Within r²SCAN, Cu₂ZnSiSTe₃ (space group #8) is found to have a unit-cell volume (16 atoms) of 386.7 Å³. Within LDA, InAl₄P₃As₂ (space group #160) is found to have a cell volume V (hexagonal axes) of 655.8 Å³ and a number of atoms in the cell of 30.